Mg3Ag4In (space group P4/mmm) | DFT-r2SCAN | unscreened free-carrier plasma energy ħω_p: 7.69 eV | smallest principal value of unscreened ħω_p: 7.58 eV | lowest plasmon frequency: 8.75 eV | LSPR quality factor −ε′/ε″ (λ = 633 nm): 0.22 | fraction of incident sunlight absorbed by an opaque specimen: 24 % | visible light transmission (VLT) through a 10 nm film: 15 %
B2 Fe1 Ta2 (space group Cmmm) | DFT-r2SCAN | unscreened free-carrier plasma energy ħω_p: 2.44 eV | smallest principal value of unscreened ħω_p: 2.18 eV | lowest plasmon frequency: 22.63 eV | fraction of incident sunlight absorbed by an opaque specimen: 44 % | visible light transmission (VLT) through a 10 nm film: 22 % | energy width ΔE of the hyperbolic window: 0.00 eV
cubic Laves phase HfCo<sub>2</sub> | DFT-r2SCAN | unscreened free-carrier plasma energy ħω_p: 3.26 eV | lowest plasmon frequency: 16.48 eV | LSPR quality factor −ε′/ε″ (λ = 633 nm): 0.05 | fraction of incident sunlight absorbed by an opaque specimen: 38 % | visible light transmission (VLT) through a 10 nm film: 15 % | mean imaginary part of the interband dielectric function from 800 to 2500 nm: 46
Al9 Pd2 Sr1 (space group I4<sub>1</sub>/amd) | DFT-r2SCAN | unscreened free-carrier plasma energy ħω_p: 3.60 eV | smallest principal value of unscreened ħω_p: 2.82 eV | lowest plasmon frequency: 15.22 eV | LSPR quality factor −ε′/ε″ (λ = 633 nm): 0.43 | fraction of incident sunlight absorbed by an opaque specimen: 30 % | visible light transmission (VLT) through a 10 nm film: 16 %
Au5 Cu2 Zn1 (space group I4/mmm) | DFT-r2SCAN | unscreened free-carrier plasma energy ħω_p: 7.69 eV | smallest principal value of unscreened ħω_p: 7.60 eV | LSPR quality factor −ε′/ε″ (λ = 633 nm): 2.0 | fraction of incident sunlight absorbed by an opaque specimen: 22 % | visible light transmission (VLT) through a 10 nm film: 45 % | energy width ΔE of the hyperbolic window: 0.00 eV
Bi4 Cu1 La2 Ni1 (space group P-4m2) | r²SCAN+rVV10 | unscreened free-carrier plasma energy ħω_p: 4.26 eV | smallest principal value of unscreened ħω_p: 1.92 eV | lowest plasmon frequency: 13.55 eV | fraction of incident sunlight absorbed by an opaque specimen: 44 % | visible light transmission (VLT) through a 10 nm film: 29 % | energy width ΔE of the hyperbolic window: 0.00 eV
In2 Pd1 Si1 Sr1 (space group I4mm) | DFT-r2SCAN | unscreened free-carrier plasma energy ħω_p: 5.16 eV | smallest principal value of unscreened ħω_p: 5.01 eV | lowest plasmon frequency: 12.34 eV | fraction of incident sunlight absorbed by an opaque specimen: 44 % | visible light transmission (VLT) through a 10 nm film: 17 % | energy width ΔE of the hyperbolic window: 0.00 eV
Bi2 Se1 (space group P-3m1) | r²SCAN+rVV10 | unscreened free-carrier plasma energy ħω_p: 3.08 eV | smallest principal value of unscreened ħω_p: 2.39 eV | lowest plasmon frequency: 15.41 eV | fraction of incident sunlight absorbed by an opaque specimen: 42 % | visible light transmission (VLT) through a 10 nm film: 7 % | energy width ΔE of the hyperbolic window: 0.00 eV